crystal  space group  theory  remark  result
IrHf$_{2}$Si$_{2}$  P4/mbm  r2SCAN meta-GGA  metallic, and in good metals electrons carry most of the heat  Pugh's ductility index (B/G) 1.64; speed of sound (longitudinal) 5.37 km/s; S-wave velocity V$_{S}$ 3.12 km/s; average acoustic velocity 3.46 km/s; characteristic Debye temperature Θ 407 K; minimum lattice thermal conductivity 1.0 W/(m·K)
LiNd2S3  Immm  r2SCAN meta-GGA  4f moments left out  net spin moment 0.00 μ_B/atom